First-principles data

r²SCAN gives RbZn₄As₃ in #123 a mean Bader charge (Rb) of 0.80 e, a mean Bader charge (Zn) of 0.56 e and a mean Bader charge (As) of -1.02 e.
HSE06+BSE gives HfZr₂SnO₈ in #111 a binding energy of the lowest direct exciton of 0.452 eV, an energy of the lowest bright exciton of 5.182 eV and a refractive index at 589 nm with excitons of 2.283.
r²SCAN+rVV10 predicts that rhombohedral Sb₂Te₃ (0001) covered by α2-Ti₃Al (0001) (remark: this method failed a lab check: work of separation) has a work of separation of 1.54 J/m².
r²SCAN gives Ca₂Ag₃GaGe₄ in #115 a volume of 20.4 Å³/atom.
r²SCAN+rVV10 gives Cu₂Br₁₃ in #2 a field gradient Vzz (Cu) of -5.76 ×10²¹ V/m², a field gradient's asymmetry (Cu) of 0.04, a quadrupole coupling size (Cu) of 30.6 MHz and a highest NQR line (Cu) of 15.3 MHz.
r²SCAN, from the optical spectrum gives Ca2Te5Cl2 in Cmcm a plasma energy of the free electrons of 6.58 eV.
GW (G₀W₀@r²SCAN) predicts that In₃AsSe₃ in #8 has a calculated band gap of 1.12 eV.
r²SCAN+rVV10 with HSE06 band edges predicts that an Al (100) contact to 1L SnSe₂ (remark: the sheet didn't stay whole; this method failed a lab check: a barrier's change between two contacts, against spectra) has an electron barrier of 0.07 eV and a hole barrier of 1.365 eV.
r²SCAN predicts that AcBiOS₂ in #129 has a nearest neighbours (Ac–O) of 2.45 Å and a nearest neighbours (Bi–S) of 2.49 Å.
HSE06 gives F(N) in wurtzite gallium(III) nitride a net spin moment (charge +2) of 0 μB and a net spin moment (charge 0) of 0 μB.
strained cells' levels (r²SCAN, without spin-orbit coupling) gives Zn2Sn2As3P in C2 a holes' deformation potential of 1.9 eV.
r²SCAN+U predicts that Sr3NiTa2O9 in P-3m1 (remark: has imaginary modes) has a most imaginary phonon frequency of -131 cm-1 and a highest phonon frequency of 886 cm-1.
HSE06 gives TlAg₂ICl₂ in #11 a calculated least direct gap of 3.28 eV, a calculated band gap with spin-orbit coupling of 3.14 eV and a calculated least direct gap with spin-orbit coupling of 3.14 eV.
r²SCAN+rVV10 predicts that BaPtAuBi₂ in #11 has a unscreened plasma energy of free electrons of 3.49 eV, a least unscreened plasma energy over polarisations of 2.51 eV, a lowest plasmon of 11.00 eV, a sunlight absorbed by an opaque piece of 45 %, a daylight through a 10 nm film of 30 % and a width of hyperbolic range of 0.00 eV.
r²SCAN+rVV10 predicts that Eu₂PdGe in #38 has a density of 7.86 g/cm³, an energy above competing phases of 49 meV/atom, a cohesive energy of 4.07 eV/atom and a states at Fermi level of 0.80 per eV per atom.
HSE06 gives a (001)-oriented surface of CaMnSi in #129 (terminated by Ca over Si, from the bulk band edges) a surface electron affinity of 1.88 eV.